Computed values

| crystal | symmetry | functional | result |
|---|---|---|---|
| BaAg2SiSeS3 | P1 | HSE06 + spin-orbit coupling | undoped electrical conductivity over relaxation time along the best-conducting direction at 900 K 5.8e-05 ×10¹⁸ per Ω m s; electrical conductivity divided by relaxation time (undoped, second-best conducting axis, 900 K) 4.7e-05 ×10¹⁸ per Ω m s; σ/τ (no doping, third principal direction, T = 900 K) 3e-05 ×10¹⁸ per Ω m s |
| Sr6GaN5 | P63/mcm | HSE06 + spin-orbit coupling | undoped conductivity σ along lattice vector a divided by scattering time τ at 900 K 0.0075 ×10¹⁸ per Ω m s; c-axis electrical conductivity per relaxation time σ/τ of the undoped material at 900 K 0.0090 ×10¹⁸ per Ω m s |